[r2SCAN meta-GGA] Pd₂BaAs₂ (space group I4/mmm): phonon free energy F_ph(50 K) = 22 meV/atom, phonon free energy F_ph(100 K) = 16 meV/atom, phonon free energy F_ph(200 K) = -9 meV/atom, phonon free energy F_ph(298 K) = -46 meV/atom, phonon free energy F_ph(600 K) = -203 meV/atom, phonon free energy F_ph(1000 K) = -472 meV/atom
[r2SCAN meta-GGA] ZnCuNi₄ (space group Cmmm): crystal density = 9.14 g/cm3